Crystal & Symmetry & Theory & Result \\
\hline
hexagonal Ge1 N3 Y4 & P6$_{3}$/mmc, hexagonal & r2SCAN & transport spin polarisation P$_{t}$ (negative for minority spin) 0.00 %; smallest principal value of the plasma frequency tensor 1.30 eV; intraband plasma frequency maximised over crystal directions 3.79 eV; electron mean free path–resistivity product λρ_0 34.6 10⁻¹⁶ Ω m²; best-axis ρλ product 24.9 10⁻¹⁶ Ω m²; ρλ figure of merit along the least favorable axis 163.0 10⁻¹⁶ Ω m² \\
B19 MoRh & - & r2SCAN & transport spin polarisation P$_{t}$ (negative for minority spin) 0.00 %; smallest principal value of the plasma frequency tensor 6.55 eV; intraband plasma frequency maximised over crystal directions 7.68 eV; electron mean free path–resistivity product λρ_0 6.4 10⁻¹⁶ Ω m²; best-axis ρλ product 5.2 10⁻¹⁶ Ω m²; ρλ figure of merit along the least favorable axis 7.4 10⁻¹⁶ Ω m² \\
trigonal Bi1 Ca3 Te2 & P$\bar{3}$m1, trigonal & r2SCAN+rVV10 & transport spin polarisation P$_{t}$ (negative for minority spin) 0.00 %; r.m.s. velocity on the Fermi surface 4.85 10⁵ m/s; smallest principal value of the plasma frequency tensor 0.14 eV; electron mean free path–resistivity product λρ_0 41.5 10⁻¹⁶ Ω m²; best-axis ρλ product 27.7 10⁻¹⁶ Ω m²; plasma energy along the a direction 3.11 eV \\